First-principles data

Within r²SCAN+rVV10, C12H12B2F4N4O (space group P21) is found to have an electron effective mass along the b axis of 4.2 m0.

CsK2Ga9 (space group I-4m2) was studied in r2SCAN, where its electron eff. mass (ab plane) equals 0.51 m0 and its electron effective mass along c equals 0.44 m0.

Within r²SCAN+rVV10, monoclinic RbSnS4 (space group P2_1/c) is found to have an electron effective mass along the b axis of 1.6 m0, an effective electron mass at 18° to the [101] direction of 2.4 m0 and an effective electron mass at 7° to the [10−1] direction of 3.0 m0.

rhombohedral K3Na3MgBr8 (space group R-3m) was studied in r²SCAN+rVV10, where its electron eff. mass (ab plane) equals 0.39 m0 and its electron effective mass along c equals 0.37 m0.